Computed values

r2SCAN+rVV10 gives Si$_{2}$Se in #63 a percentage lattice strain Δa/a at 1% volume dilatation of 0.17, a per cent change in b-axis length for a unit-cell volume change of 1 per cent of 0.75 and a % change in c per 1% change in cell volume of 0.08.
DFT-r2SCAN gives Au$_{2}$Sr in #74 a percentage lattice strain Δa/a at 1% volume dilatation of 0.15, a per cent change in b-axis length for a unit-cell volume change of 1 per cent of 0.66 and a % change in c per 1% change in cell volume of 0.19.
DFT-r2SCAN predicts that Al$_{4}$Sr in #139 has a percentage lattice strain Δa/a at 1% volume dilatation of 0.37 and a % change in c per 1% change in cell volume of 0.26.
DFT-r2SCAN predicts that SrZrO$_{3}$ (strontium zirconate) in #62 has a percentage lattice strain Δa/a at 1% volume dilatation of 0.34, a per cent change in b-axis length for a unit-cell volume change of 1 per cent of 0.34 and a % change in c per 1% change in cell volume of 0.32.
DFT-r2SCAN predicts that WTiN$_{2}$ in #123 has a percentage lattice strain Δa/a at 1% volume dilatation of 0.33 and a % change in c per 1% change in cell volume of 0.34.
DFT-r2SCAN predicts that ZnSrOSe in #186 has a percentage lattice strain Δa/a at 1% volume dilatation of 0.27 and a % change in c per 1% change in cell volume of 0.47.
r2SCAN+U predicts that MoCaO$_{3}$ in #62 has a percentage lattice strain Δa/a at 1% volume dilatation of 0.26, a per cent change in b-axis length for a unit-cell volume change of 1 per cent of 0.34 and a % change in c per 1% change in cell volume of 0.40.
DFT-r2SCAN predicts that Al2SiO5 in Pnnm has a percentage lattice strain Δa/a at 1% volume dilatation of 0.47, a per cent change in b-axis length for a unit-cell volume change of 1 per cent of 0.32 and a % change in c per 1% change in cell volume of 0.21.